Hf₅C₄O [R3̄m, No. 166]; HSE06; near-Fermi-level density of states (DOS, window half-width ≈ 0.2 eV): 0.234 states/eV per atom
Ag-Au-Sn compound Ag₂Au₂Sn [P3m1, No. 156]; PBEsol (remark: doubtful); near-Fermi-level density of states (DOS, window half-width ≈ 0.2 eV): 0.348 states/eV per atom
Ag-Al compound Ag₂Al [P4/nmm, No. 129], (101) surface, 11.1 Å thick film; r2SCAN+rVV10; near-Fermi-level density of states (DOS, window half-width ≈ 0.2 eV): 0.345 states/eV per atom
β-W, uniaxial [110] strain of -0.5%; PBEsol (remark: doubtful); near-Fermi-level density of states (DOS, window half-width ≈ 0.2 eV): 0.361 states/eV per atom
Re3Ga [Fm-3m]; PBEsol+SOC; near-Fermi-level density of states (DOS, window half-width ≈ 0.2 eV): 0.859 states/eV per atom
Ni-Cu-Al compound Ni₃CuAl₂ [P4/mmm, No. 123]; WC; near-Fermi-level density of states (DOS, window half-width ≈ 0.2 eV): 0.511 states/eV per atom
SbBP₂ [P3m1, No. 156]; SCAN; near-Fermi-level density of states (DOS, window half-width ≈ 0.2 eV): 0.332 states/eV per atom
calcium gold silicide (CaAu₃Si) [I4mm, No. 107]; HISS (remark: doubtful: it relaxed to a cell whose proportions differ from the given one's by over 8%); near-Fermi-level density of states (DOS, window half-width ≈ 0.2 eV): 0.280 states/eV per atom
Ta₃Ru₃GeSi₂ [P6̄2m, No. 189]; HSE06; near-Fermi-level density of states (DOS, window half-width ≈ 0.2 eV): 0.412 states/eV per atom
SnMoS₂Se₂ [P3̄m1, No. 164]; MVS; near-Fermi-level density of states (DOS, window half-width ≈ 0.2 eV): 0.203 states/eV per atom
Hf-Au compound Hf₂Au₃ [P4/nmm, No. 129], (100) surface, 5.3 Å thick film; r2SCAN+SOC; near-Fermi-level density of states (DOS, window half-width ≈ 0.2 eV): 0.696 states/eV per atom
Mg-Ti-Cd-Ga compound MgTiCdGa [Pmmm, No. 47], with the lattice vectors of MgTiZnGa; PBEsol; near-Fermi-level density of states (DOS, window half-width ≈ 0.2 eV): 0.436 states/eV per atom; Fermi velocity averaged over the Fermi surface: 4.396 10⁵ m/s; modulus of rigidity (Hill average): 69.68 GPa; Hill-averaged Young's modulus: 178.2 GPa; ν_VRH: 0.278; speed of sound (longitudinal, polycrystalline): 5.821 km s⁻¹
potassium nickel telluride (KNi₂Te₂) [I4/mmm, No. 139]; vdW-DF-cx; near-Fermi-level density of states (DOS, window half-width ≈ 0.2 eV): 0.962 states/eV per atom
Ti₂CrCN₂ [Immm, No. 71]; PBEsol; near-Fermi-level density of states (DOS, window half-width ≈ 0.2 eV): 0.441 states/eV per atom; spin polarization near EF: 15.56 %; modulus of rigidity (Hill average): 183.9 GPa; Hill-averaged Young's modulus: 449.8 GPa; largest atomic spin magnetic moment: 1.789 μ_B; ν_VRH: 0.223
NbWS₂Te₂ [Cm, No. 8], freestanding sheet, thickness 1 layer; TM; near-Fermi-level density of states (DOS, window half-width ≈ 0.2 eV): 0.627 states/eV per atom
TiTa5C3 [R3]; r2SCAN+SOC; near-Fermi-level density of states (DOS, window half-width ≈ 0.2 eV): 0.414 states/eV per atom
Ti-Co-Pt-Al compound TiCoPtAl [I4̄m2, No. 119]; HSE06; near-Fermi-level density of states (DOS, window half-width ≈ 0.2 eV): 0.095 states/eV per atom
Pd-Zn-Al compound Pd₅ZnAl₂ [Cmmm, No. 65]; PBEsol; near-Fermi-level density of states (DOS, window half-width ≈ 0.2 eV): 0.186 states/eV per atom
Hg2TeS [P4/mmm]; PBEsol; near-Fermi-level density of states (DOS, window half-width ≈ 0.2 eV): 0.498 states/eV per atom; Fermi velocity averaged over the Fermi surface: 6.746 10⁵ m/s
InP₃N₄ [Cm, No. 8]; r2SCAN-L; near-Fermi-level density of states (DOS, window half-width ≈ 0.2 eV): 0.096 states/eV per atom
Co-Al-Cu compound Co₂Al₂Cu₃ [I4mm, No. 107]; PBEsol; near-Fermi-level density of states (DOS, window half-width ≈ 0.2 eV): 0.697 states/eV per atom; spin polarization near EF: -33.28 %; largest atomic spin magnetic moment: 1.347 μ_B
Nb2AlC MAX phase [P63/mmc], +3.6% uniaxial strain along [11-20], other dimensions held; MS-PBEl; near-Fermi-level density of states (DOS, window half-width ≈ 0.2 eV): 0.403 states/eV per atom
Ru-Pt compound RuPt₈ [I4/mmm, No. 139], (110) surface, 17.6 Å thick film; r2SCAN+SOC; near-Fermi-level density of states (DOS, window half-width ≈ 0.2 eV): 1.525 states/eV per atom
La2YO2 [I4/mmm], +2.4% uniaxial strain along [100]; PBEsol; near-Fermi-level density of states (DOS, window half-width ≈ 0.2 eV): 1.518 states/eV per atom; strain energy: 3.764 meV atom⁻¹; σ (uniaxial, tension positive): 1.641 GPa